{"formula": "PtCd2In(10-11)", "sg": "P63/mmc", "xc": "RPBE", "γ_surf [J/m^2]": 0.58}
{"formula": "Mg2CrO4", "sg": "Fd-3m", "case": "(110) surface", "xc": "r2SCAN", "γ_surf [J/m^2]": 1.67}
{"formula": "NaFe2Mo2O8(OH)·H2O(11-2)", "sg": "Cm", "xc": "r2SCAN", "γ_surf [J/m^2]": 0.48}
{"formula": "TaCoSi", "sg": "F-43m", "case": "(111) surface, no spin", "xc": "r2SCAN", "remark": "may be polar", "γ_surf [J/m^2]": 2.74}
{"formula": "YScGeO5(100)", "sg": "C2/c", "case": "top layer O, then O and YScGeO", "xc": "r2SCAN", "γ_surf [J/m^2]": 0.70}
{"formula": "LuReC2(10-13)", "sg": "P63/mmc", "xc": "r2SCAN", "γ_surf [J/m^2]": 2.12}
{"formula": "AgZn2AuO4(100)", "sg": "C2/m", "xc": "r2SCAN", "γ_surf [J/m^2]": 0.73}
{"formula": "scheelite-type SrMoO4", "sg": "I41/a", "case": "(114) surface", "xc": "r2SCAN", "γ_surf [J/m^2]": 0.66}
{"formula": "ScRuGe2(010)", "sg": "Pbam", "case": "top layer a half layer of Ru, then 2 Sc", "xc": "r2SCAN", "γ_surf [J/m^2]": 1.66}
{"formula": "TaNb2CrN2", "sg": "P4/nmm", "case": "(100) surface, 6.1 Å film", "xc": "r2SCAN", "γ_surf [J/m^2]": 2.95}
{"formula": "LaCuAlSi2", "sg": "I-4m2", "case": "(100) surface, 6.1 Å film", "xc": "HSEsol", "remark": "doubtful: it includes the strain energy of another functional's geometry", "γ_surf [J/m^2]": 1.26}
{"formula": "OsPtP4(001)", "sg": "P21/c", "xc": "r2SCAN", "γ_surf [J/m^2]": 1.02}
{"formula": "A15 Mo3Ge(100)", "xc": "r2SCAN", "γ_surf [J/m^2]": 2.48}
{"formula": "HfZrC(101)", "sg": "C2/m", "xc": "r2SCAN", "γ_surf [J/m^2]": 1.88}
{"formula": "FeCo3Ni3B3(10-11)", "sg": "P63mc", "xc": "PBEsol", "γ_surf [J/m^2]": 2.86}
{"formula": "Y11Ag4In9(110)", "sg": "Cmmm", "xc": "r2SCAN", "γ_surf [J/m^2]": 1.08}
{"formula": "MgGeP2", "sg": "I-42d", "case": "(102) surface", "xc": "r2SCAN", "γ_surf [J/m^2]": 0.84}
{"formula": "full-Heusler Fe2NbAl(110)", "sg": "Fm-3m", "case": "treated as non-magnetic", "xc": "r2SCAN", "γ_surf [J/m^2]": 3.02}
{"formula": "NaErTi2O6", "sg": "Pmn21", "case": "(001) surface", "xc": "r2SCAN+rVV10", "γ_surf [J/m^2]": 1.49}
{"formula": "Ca3PI3(310)", "sg": "I4132", "case": "top layer a half layer of I, then Ca", "xc": "r2SCAN+rVV10", "γ_surf [J/m^2]": 0.43}
{"formula": "Co2NiCu(11-20)", "sg": "P3m1", "case": "d_slab = 7.4 Å", "xc": "PBEsol", "γ_surf [J/m^2]": 2.67}
{"formula": "Mg6SnO8(100)", "sg": "P4332", "xc": "r2SCAN", "γ_surf [J/m^2]": 1.10}
{"formula": "Sc2Fe3Co(10-14)", "sg": "R-3m", "xc": "r2SCAN", "γ_surf [J/m^2]": 2.28}
{"formula": "Bi4SiSe7(10-13)", "sg": "P-3m1", "xc": "r2SCAN+D4", "γ_surf [J/m^2]": 0.37}